First-principles data

Calculations on aluminum at the beryllium position in tetragonal Be2SnSiAs4 in No. 82 (2c site at fractional coordinates (0, 0.5, 0.25), growth optimized for forming this defect) with r²SCAN with HSE06 band edges yield a formation energy with the Fermi level at midgap of 0.36 eV.

Calculations on Co on Sn's site in MgSnN2 in Pna21 (in equilibrium with the phases into which the crystal would decompose) with r²SCAN with HSE06 band edges yield a formation energy with the Fermi level at midgap of 2.38 eV.

With r²SCAN with HSE06 band edges, we obtain for nitrogen at the oxygen position in rhombohedral Ba2Mg(BO3)2 in No. 166 (at the chemical potential limit most favorable to the defect) a formation energy with the Fermi level at midgap of 1.60 eV.

Calculations on interstitial H in brannerite-type CdV2O6 in C2/m (in the growth that favours it most) with r²SCAN with HSE06 band edges yield a formation energy with the Fermi level at midgap of -0.31 eV.